DFT results

compound & symmetry & method & remark & total magnetic moment [μB/formula unit] \\
\hline
TlLaMnO$_4$ & #129 & r²SCAN & the magnetic order is undecided & 3.00 \\